Simulation summary

* MgV2I6 in C2/m, #12: r2SCAN+U+rVV10 layer electron affinity 2.96 eV, layer thickness between outermost nuclei 3.32 Å, layer strain when freed 0.0 %, layer spacing in the crystal 6.82 Å, shortest contact between layers 4.20 Å